Computed values

Compound; System; Theory; Remark; Result
amorphous Al0.25Hf0.125O0.625; native O interstitial (O(i)), mean of the individual site values, EF at the valence band top, Δμ = 0 relative to the O2 molecule; DFT-r2SCAN; "the same calculation in HSE06 failed its lab check; a learned potential made the glass"; "ΔHf of the defect, charge state +1 0.65 eV; ΔHf of the defect, charge state 0 0.88 eV; ΔHf of the defect, charge state -1 1.95 eV; ΔHf of the defect, charge state -2 2.78 eV"
amorphous TiO2; interstitial O, mean over sites, Fermi level at the valence band's top, against O2 molecules; DFT-HSE06; "this method failed its lab check; a learned potential made the glass"; "ΔHf of the defect, charge state +1 -0.63 eV; ΔHf of the defect, charge state 0 1.14 eV; ΔHf of the defect, charge state -1 3.88 eV; ΔHf of the defect, charge state -2 5.57 eV"
amorphous Al0.4O0.6; Ni on the Al site (NiAl), site-averaged, EF at VBM, μ from fcc Ni and fcc Al; DFT-r2SCAN; "the same calculation in HSE06 failed its lab check; a learned potential made the glass"; "ΔHf of the defect, charge state +1 6.03 eV; ΔHf of the defect, charge state 0 6.10 eV; ΔHf of the defect, charge state -1 7.34 eV; ΔHf of the defect, charge state -2 11.66 eV"
amorphous Si0.4N0.4O0.2; Fe on the Si site (FeSi), average over sites, Fermi level at the valence band maximum, μ_Fe from bcc Fe and μ_Si from elemental Si; DFT-r2SCAN; "the same calculation in HSE06 failed its lab check in oxides; a learned potential made the glass"; "ΔHf of the defect, charge state +1 4.88 eV; ΔHf of the defect, charge state 0 4.68 eV; ΔHf of the defect, charge state -1 5.40 eV; ΔHf of the defect, charge state -2 8.10 eV"
amorphous La0.4O0.6; Y on the La site (YLa), site-averaged, EF at VBM, referenced to hcp Y and dhcp La; DFT-r2SCAN; "the same calculation in HSE06 failed its lab check; a learned potential made the glass"; "ΔHf of the defect, charge state +1 -0.35 eV; ΔHf of the defect, charge state 0 -0.32 eV; ΔHf of the defect, charge state -1 3.13 eV"
amorphous Zn0.2Sn0.2O0.6; H on the O site (HO), site-averaged, electron reservoir at the VBM and atomic reservoirs of H2 and O2 molecules; DFT-HSE06; "this method failed its lab check; a learned potential made the glass; only 2 of 6 sites gave a value; the carrier often lies away from the defect"; ΔHf of the defect, charge state 0 4.18 eV
amorphous Sn0.3333O0.6667; Br on the O site (BrO), site-averaged, EF at the VBM, chemical potentials from solid Br2 and O2 molecules; DFT-r2SCAN; "the same calculation in HSE06 failed its lab check; a learned potential made the glass; only 1 of 6 sites gave a value"; ΔHf of the defect, charge state 0 4.99 eV
amorphous Hf0.1667Si0.1667O0.6667; Ta on the Hf site (TaHf), site-averaged, EF at the VBM, referenced to bcc Ta and hcp Hf; DFT-r2SCAN; "the same calculation in HSE06 failed its lab check; a learned potential made the glass"; "ΔHf of the defect, charge state +1 -0.35 eV; ΔHf of the defect, charge state 0 3.36 eV; ΔHf of the defect, charge state -1 7.57 eV"
amorphous Hf0.3333O0.6667; interstitial Ti (Ti(i)), site-averaged, EF at the VBM, referenced to ω-Ti; DFT-r2SCAN; "the same calculation in HSE06 failed its lab check; a learned potential made the glass"; "ΔHf of the defect, charge state +4 -10.98 eV; ΔHf of the defect, charge state +3 -8.72 eV; ΔHf of the defect, charge state +2 -5.60 eV; ΔHf of the defect, charge state +1 -2.05 eV; ΔHf of the defect, charge state 0 1.82 eV"
amorphous Sr0.2Ti0.2O0.6; interstitial C (C(i)), mean of the sampled sites, Fermi energy at the valence band edge, relative to graphitic carbon; DFT-r2SCAN; "the same calculation in HSE06 failed its lab check; a learned potential made the glass"; "ΔHf of the defect, charge state -2 9.63 eV; ΔHf of the defect, charge state -3 13.35 eV; ΔHf of the defect, charge state -4 16.83 eV"
amorphous Si0.3333O0.6667; Sr on the Si site (SrSi), site-averaged, EF at VBM, μ from fcc Sr and elemental Si; DFT-r2SCAN; "the same calculation in HSE06 failed its lab check; a learned potential made the glass"; "ΔHf of the defect, charge state 0 5.28 eV; ΔHf of the defect, charge state -1 7.95 eV; ΔHf of the defect, charge state -2 11.09 eV"
amorphous In0.4O0.6; Si on the O site (SiO), site-averaged, EF at the VBM, chemical potentials referenced to elemental Si and molecular O2; DFT-r2SCAN; "the same calculation in HSE06 failed its lab check; a learned potential made the glass; only 1 of 5 sites gave a value"; "ΔHf of the defect, charge state +2 -1.57 eV; ΔHf of the defect, charge state 0 2.32 eV; ΔHf of the defect, charge state -2 9.79 eV"